Computed values

formula & space group & case & method & result \\
\hline
La2NiMn5O12 & Immm & - & r2SCAN & volume 11 Å³/atom \\
Mg(ClO2)2 & C2/m & - & r2SCAN+rVV10 & formation energy -0.8 eV/atom \\
lithium chromate(V) (Li$_{3}$CrO$_{4}$) & Pmn2$_{1}$, no. 31 & bands: r2scan & constrained RPA (on r2SCAN's bands without spin) & repulsion U in the frontier d bands by constrained RPA 4.7 eV; Hund's coupling J in the frontier d bands by constrained RPA 0.42 eV; ratio U/W of the frontier d bands by constrained RPA 15.47; ratio of the cost of moving an electron between two ions to its orbitals' spread by hopping 12.27 \\
K$_{3}$MnFeS$_{4}$ & P2$_{1}$2$_{1}$2$_{1}$, no. 19 & - & r2SCAN+rVV10 & largest atomic moment 3.80 μB; magnetisation 0.00 T; lead of parallel spins over the best other order -412 meV per magnetic atom \\
L12 Pd$_{3}$Pt & - & - & PBE & volume 15 Å³/atom \\
SnGe$_{4}$C (11$\bar{2}$0) & P3m1, no. 156 & 5.8 Å thick layer & PBE & work function 4.1 eV \\
Ac2HgCdGa6 & P-4m2 & - & PBEsol & density 8.96 g/cm³; states at Fermi level 0.18 per eV per atom \\
Cu$_{2}$NiO$_{3}$ & C2/m, no. 12 & - & r2SCAN & density 6.70 g/cm³; energy above competing phases 53 meV/atom; cohesive energy 4.34 eV/atom \\